DFT results

When NaO2 (Pnnm) is calculated with r²SCAN shifted to the HSE06 gap, the calculated absorption onset relative to the band gap is 0.07 eV, the threshold energy for direct absorption of 10 per micrometer is 2.78 eV, the direct optical absorption coefficient α at λ = 589 nm is 0.00 per μm and the ideal solar cell efficiency for a 0.5 μm thick absorber with direct absorption only is 7.6 %. When the potassium lead iron chloride KPbFe₂Cl₈ (P1) is calculated with r²SCAN+U+rVV10 shifted to the HSE06 gap, the calculated absorption onset relative to the band gap is 0.08 eV, the threshold energy for direct absorption of 10 per micrometer is 3.22 eV, the direct optical absorption coefficient α at λ = 589 nm is 0.013 per μm and the ideal solar cell efficiency for a 0.5 μm thick absorber with direct absorption only is 7.5 %. We ran r²SCAN+rVV10 shifted to the HSE06 gap on RbOsOCl₄ (C2/m) and found that its calculated absorption onset relative to the band gap is 0.01 eV, its threshold energy for direct absorption of 10 per micrometer is 2.22 eV and its ideal solar cell efficiency for a 0.5 μm thick absorber with direct absorption only is 28.3 %. We ran r²SCAN shifted to the HSE06 gap on the sodium yttrium uranium sulfide Na₃Y₃US₈ (R3̄m) and found that its calculated absorption onset relative to the band gap is 0.06 eV, its threshold energy for direct absorption of 10 per micrometer is 4.66 eV, its direct optical absorption coefficient α at λ = 589 nm is 0.00 per μm and its ideal solar cell efficiency for a 0.5 μm thick absorber with direct absorption only is 5.3 %. We ran r²SCAN+rVV10 shifted to the HSE06 gap on the cesium thallium tin chloride CsTlSnCl₄ (I4mm) and found that its calculated absorption onset relative to the band gap is 0.00 eV, its threshold energy for direct absorption of 10 per micrometer is 2.33 eV, its direct optical absorption coefficient α at λ = 589 nm is 0.00 per μm and its ideal solar cell efficiency for a 0.5 μm thick absorber with direct absorption only is 18.0 %. We ran r²SCAN+rVV10 shifted to the HSE06 gap on Sr4Te3Se (P2/c) and found that its calculated absorption onset relative to the band gap is 0.71 eV, its threshold energy for direct absorption of 10 per micrometer is 3.35 eV, its direct optical absorption coefficient α at λ = 589 nm is 0.00 per μm and its ideal solar cell efficiency for a 0.5 μm thick absorber with direct absorption only is 2.3 %. We ran r²SCAN+rVV10 shifted to the HSE06 gap on ordered Hf₀.₂₅Zr₀.₇₅S₂ (R3̄m) and found that its calculated absorption onset relative to the band gap is 0.91 eV, its threshold energy for direct absorption of 10 per micrometer is 2.66 eV, its direct optical absorption coefficient α at λ = 589 nm is 0.22 per μm and its ideal solar cell efficiency for a 0.5 μm thick absorber with direct absorption only is 10.8 %. When Ra₃As₂S₈ (P3̄m1) is calculated with r²SCAN+rVV10 shifted to the HSE06 gap, the calculated absorption onset relative to the band gap is 0.43 eV, the threshold energy for direct absorption of 10 per micrometer is 4.02 eV, the direct optical absorption coefficient α at λ = 589 nm is 0.00 per μm and the ideal solar cell efficiency for a 0.5 μm thick absorber with direct absorption only is 6.5 %.